DFT results

## KFeF$_{6}$ [R$\bar{3}$, no. 148]
DFT (PBEsol) results
volume of the conventional unit cell (hexagonal axes): 332.7 Å³
number of atoms in the cell: 24

## Cs$_{6}$Au$_{3}$ClF$_{2}$ [C2/m, no. 12]
r2SCAN+rVV10 results
volume of the conventional unit cell (24 atoms): 862.3 Å³

## NbIrAgAl [F$\bar{4}$3m, no. 216]
DFT (PBEsol) results
volume of the conventional unit cell: 250.5 Å³
number of formula units Z: 4
volume per atom: 15.65 Å³

## A15 Zr3Au [Pm-3n]
SCAN results
volume of the conventional unit cell: 164.5 Å³
number of atoms in the cell: 8